Computed values

Q: What does DFT (r2SCAN) give for Ba₂N₂Br [C2/c, #15] (-2.4% uniaxial strain along [100], other dimensions held)?
A: The lowest optical phonon at the zone centre (negative if imaginary) is 62.14 cm⁻¹.

Q: What does DFT (r2SCAN) give for LuTa₇O₁₉ [P6̄c2, #188]?
A: The electron effective mass is 3.50 m_e.

Q: What does DFT (PBEsol) give for HfTiGe [P-62m] (+2% uniaxial strain along [11-20])?
A: The density of states within about 0.2 eV of the Fermi level is 0.482 states/eV per atom, the energy relative to the unstrained cell is 4.167 meV/atom and the uniaxial stress, positive in tension is 3.961 GPa.

Task: estimate the DFT (r2SCAN) result for La₂Ni₄PtAs₃ [P4̄m2, #115].
Answer: permittivity at 633 nm (ε1) -0.96 and permittivity at 633 nm (ε2) 16